Ba2SnTe3 (P-3m1, no. 164) by r²SCAN+rVV10 -> effective mass of electrons 0.36 m0